In the lab, ZrS2 (hexagonal, P-3m1) shows a formation enthalpy of -577.4 kJ/mol (298 K). According to r²SCAN+D3(BJ), zirconium disulfide (ZrS2) [R-3m, no. 166] has a formation energy per atom of -1.9 eV per atom.
According to r2SCAN meta-GGA, ZrCoGe [Pnma, no. 62] has an elastic shear modulus of 83.1 GPa, a Young's modulus E of 210 GPa, a negative ratio of transverse to axial strain of 0.26, a mass density of 7.90 g/cm³, a bulk modulus (K) of 148 GPa and a universal anisotropy index (5G_V/GR + KV/KR − 6) of 0.25.
At the HSE06 with spin–orbit coupling level, holes in orthorhombic BaSi2 [Pnma] shows a maximum power factor divided by relaxation time at 300 K of 5.6 ×10¹⁰ W/(m K² s), a maximum power factor divided by relaxation time at 600 K of 14 ×10¹⁰ W/(m K² s) and a maximum power factor divided by relaxation time at 900 K of 19 ×10¹⁰ W/(m K² s).
According to HSE06 hybrid DFT, Na3YF7 [Cm, no. 8] has a magnitude of the largest F magnetic moment within atomic spheres of 0.27 μB.